Simulation summary

CsCl-type LaIn (Pm-3m) | r²SCAN | unit-cell volume (2 atoms) 62.00 Å³
WHfO₄ (I4₁md, #109) | SOGGA | volume of the unit cell 280.6 Å³ | number of formula units Z 4 | volume per atom 11.69 Å³